Computed values

crystal  symmetry  system  theory  result
Pb7Br2F12  P-6  -  DFT (r2SCAN)  average Bader volume per Pb atom 20.5 Å^3; average Bader volume per Br atom 31.6 Å^3; average Bader volume per F atom 13.8 Å^3
Cs2RbBiF6  Fm-3m  -  DFT (r2SCAN)  elastic shear modulus 6.8 GPa; Young's modulus 18.8 GPa; Poisson's ratio ν 0.39; mass density 4.74 g/cm^3; bulk modulus 28.7 GPa; universal anisotropy index A^U 35
Al5Zn3Ba2  P-4m2  -  DFT (r2SCAN)  elastic shear modulus 32.6 GPa; Young's modulus 81.2 GPa; Poisson's ratio ν 0.24; mass density 4.42 g/cm^3; bulk modulus 52.9 GPa; universal anisotropy index A^U 0.37
MnYSi  P4/nmm  -  mBEEF  volume per atom 18.4 Å³ per atom
Hg2TeO3  Pma2  -  hybrid DFT (HSE06)  computed bandgap energy 2.97 eV
GaAl3N4  Pm  C on N's site, site 1a at 0.39 0 1.0  r2SCAN with HSE06 band edges  ZPL energy for electron capture by the 0 charge state 3.28 eV; relaxation energy for electron capture in charge state 0 0.73 eV; mean phonon energy ħω for electron capture at q = 0 78 meV; S (Huang–Rhys, lower bound) for e⁻ capture at q = 0 9.4; luminescence band maximum for radiative capture of an electron by the defect with charge 0 2.54 eV
TaW7  P4/mmm  (101) surface, ending in half a plane of W over 2 W and 2 W  DFT (r2SCAN)  electron work function 4.14 eV
AlMgRbF6  Imma  -  DFT (r2SCAN)  rubidium 4p occupation number per atom 6.0; Rb 4p-band center vs. VBM (occupied states) -7.18 eV; aluminum 3p occupation number per atom 0.5; Al 3p-band center vs. VBM (occupied states) -3.51 eV; fluorine 2p occupation number per atom 5.8; F 2p-band center vs. VBM (occupied states) -1.78 eV